Calculated properties

crystal, space group, theory, cell volume V [Å³], number of atoms in the cell
Zn2Rh, I41/amd, r²SCAN, 325.2, 24